Formula	Symmetry	Case	Theory	Remark	Result	expt.
YNiIn	P-62m	-	DFT-r2SCAN	-	unscreened intraband plasma energy 3.79 eV; minimum principal-axis bare plasma energy ħω_p,min 3.06 eV; solar absorptance α_s (opaque) 44 %; T_lum (film thickness 10 nm) 23 %; avg. Im ε_inter for λ from 800 to 2500 nm 27	-
OSiSr₃	Imma	-	r2SCAN+SOC	The undoped crystal's own electrons and holes change the coefficient by 10 μV/K or more up to 10¹⁸ per cm³ at 600 K and up to 10¹⁹ at 900 K, and the second set's often at heavier doping and lower temperature too. Those values hang on the gap, and on giving electrons and holes the same relaxation time. r2SCAN usually makes a gap too narrow. HSE06 gives these bands a gap of 0.58 eV	intrinsic Seebeck coefficient along the a axis at room temperature -22 μV K⁻¹; intrinsic Seebeck coefficient along the a axis at 600 K -24 μV K⁻¹; intrinsic Seebeck coefficient along the a axis at 900 K -12 μV K⁻¹; S_b (undoped, 300 K) -136 μV K⁻¹; S_b (undoped, 600 K) 45 μV K⁻¹; S_b (undoped, 900 K) 55 μV K⁻¹	-
Y3Sc2Al3O12	Ia-3d	at 600 K	DFT-r2SCAN	-	median mean free path of heat-carrying phonons 34 nm; median group velocity of heat-carrying phonons 4.2 km/s; median τ of heat-carrying phonons 6.5 ps	-
FrPrSe₄	P4/nbm	-	r2SCAN+rVV10	-	d_NN(Se–Se) 2.40 Å; nearest-neighbour bond length d(Pr–Se) 3.08 Å; nearest-neighbour bond length d(Fr–Se) 3.76 Å	-
TaNbV3	Cm	-	DFT-HSE06	-	calculated band-gap energy 0.0 eV	-
Br₂Cl₂GeK₂	I4/mmm	-	r2SCAN+rVV10	-	electron DOS mass m_de 0.89 m_0; electron effective density of states (Nc) at room temperature 2.1e+19 cm⁻³; energy difference between the first and second conduction bands 0.00 eV; valence-band hole effective mass 0.19 m_0; valence band DOS mass 0.72 m_0; valence band effective density of states N_v at room temperature 1.5e+19 cm⁻³	-
CaMgTe₂	R3̄m	-	r2SCAN+rVV10	-	mean Ca on-site force constant 66 N/m; mean Mg on-site force constant 43 N/m; mean Te on-site force constant 74 N/m	-
orthorhombic neodymium(III) sulfide	-	-	HSE06, without spin-orbit coupling	4f levels left out	calculated band gap E_g in the photovoltaic cell 1.39 eV	Nd2S3 (phase not stated): band gap = 2.65 eV
double perovskite barium erbium niobate	-	-	DFT-r2SCAN	-	nearest-neighbour bond length d(Nb–O) 2.00 Å; nearest-neighbour bond length d(Er–O) 2.21 Å; nearest-neighbour bond length d(Ba–O) 2.98 Å	-
amorphous Al62Mg20Ti18 oxide	-	-	r2SCAN with HSE06's shift	a learned potential made the glass	calculated Tauc-plot optical bandgap 4.58 eV; refractive index at a wavelength of 633 nm 1.807	-
Ag₃Bi₂KRb₂	R3̄m	-	r2SCAN+rVV10	-	formation energy from the elements -0.3 eV/atom	-
PdS	P42/mmc	-	PBEsol+DMFT	-	largest long-lived d-shell local moment in the paramagnetic state 0.026 μ_B; largest instantaneous d-shell moment m_inst 0.828 μ_B; quasiparticle mass enhancement 1.062	-